DFT results

According to r2SCAN, CmAsO4 (space group I4_1/a) has a distance to the next valence band of its spin of 0.05 eV.
At the r2SCAN with independent particles and G0W0's gap, at long wavelengths level, Ga4GeSb2Se (space group I-42m) shows a long-wave birefringence by independent particles of 0.053 and a long-wave refractive index by independent particles of 3.66.
According to r2SCAN, CoNi2Sb6 (space group P-31m) has a permittivity at 633 nm (ε1) of 2.4 and a permittivity at 633 nm (ε2) of 50.
According to r2SCAN+DMFT at 600 K, paramagnetic, Ti4O5 (space group I4/m) (double counting: following, kelvin: 600) has a paramagnet's gap by DMFT of 0.0 eV.
At the r2SCAN+rVV10 level, AlS (space group R-3m) shows a bulk modulus of 35 GPa.
At the r2SCAN level, Li2AmO3 (space group Cmmm) shows a magnetisation of 0.80 T and a spin polarisation at Fermi level of 100 %.
At the r2SCAN level, Mg3Pd2Ga4 (space group C2/m) shows a reflectance (450 nm) of 68 %, a reflectance (550 nm) of 65 %, a reflectance (633 nm) of 64 % and a reflectance (650 nm) of 64 %.
According to r2SCAN+D3(BJ), InSbSeTe2 (space group R3m) has a formation energy of -0.3 eV per atom.
According to r2SCAN, SrPd2B2C (space group I4/mmm) has a resistivity times mean free path along worst axis of 26.7 ×10⁻¹⁶ Ω m².
At the r2SCAN level, Zr3O3N2 (space group Cm) shows a bulk modulus of 188 GPa.
According to r2SCAN, La3Cu9Zn2 (space group Immm) has an interband ε2 (3 eV) of 10 and an interband ε2 (5 eV) of 6.5.
At the r2SCAN level, Ba2UO2(PO4)2 (space group C2/m) shows a field gradient Vzz (Ba) of 7.71 ×10²¹ V/m², a field gradient's asymmetry (Ba) of 0.13, a quadrupole coupling size (Ba) of 44.0 MHz, a highest NQR line (Ba) of 22.1 MHz, a field gradient Vzz (U) of 92.8 ×10²¹ V/m² and a field gradient's asymmetry (U) of 0.65.